AgP3 (space group I-42d, #122) by r2SCAN => density 4.28 g/cm3, energy above the lowest-energy combination of other phases 139 meV per atom, atomization energy per atom 3.17 eV atom⁻¹ [observed: AgP3 (phase not stated): density 3.881 g/cm³]